DFT results

Formula; Symmetry; Method; Result
Y4S4TeSe; C2/m; DFT-PBEsol; "cell volume 558.9 Å³; number of atoms in the cell 20; volume per atom 27.95 Å³"
Zn2SnSiN4; Pmn21; DFT (r2SCAN); "cell volume V 188.0 Å³; number of formula units Z 2; volume per atom 11.75 Å³"
tungsten molybdenum nitride W3Mo5N8; Cm; DFT (r2SCAN); "cell volume 325.3 Å³; number of atoms in the cell 32"
δ-MoN; P63mc; rVV10; "conventional cell volume 166.9 Å³; number of atoms in the cell 16"